Computed values

Ni3MgO4 (space group R-3m) was studied in GGA-PBEsol, where its M_tot equals 0.00 μB per formula unit.

Within r²SCAN, Li2Co3SbO8 (space group R-3m) is found to have a M_tot of 0.01 μB per formula unit.

Co4Mn (space group R-3m) was studied in r²SCAN, where its M_tot equals 10.99 μB per formula unit.

Within r²SCAN, GaMnTa6 (space group Pm-3) is found to have a M_tot of 0.68 μB per formula unit.

Pd2CaGe2 (space group I4/mmm) was studied in GGA-PBEsol, where its M_tot equals 0.00 μB per formula unit.

Within r2SCAN+rVV10, Al2Zr3C4 (space group R-3m) is found to have a M_tot of 0.00 μB per formula unit.

Within r²SCAN, beta-Y2Si2O7 (space group C2/m) is found to have a M_tot of 0.00 μB per formula unit.

Within r2SCAN+rVV10, AgReBr6 (space group R-3) is found to have a M_tot of 2.0 μB per formula unit.

LuTe3 (space group Cmcm) was studied in r2SCAN+D4, where its M_tot equals 0.00 μB per formula unit.

Within r2SCAN+rVV10, HgNiSe2 (space group P1) is found to have a M_tot of 0.00 μB per formula unit.

Within r²SCAN, Ca3CSe (space group R3c) is found to have a M_tot of 0.00 μB per formula unit.

NiYBaO4 (space group C2/m) was studied in r2SCAN+U (remark: the magnetic order is undecided), where its M_tot equals 1.00 μB per formula unit.